{"compound": "B2 ZnMn", "system": "Mn–Zn antisite pair, charge: 0", "method": "r2SCAN", "energy to exchange two nearby atoms [eV]": 0.72}
{"compound": "tephroite (manganese orthosilicate)", "system": "Mn–Si antisite pair, charge: 0", "method": "r2SCAN+U", "energy to exchange two nearby atoms [eV]": 3.11}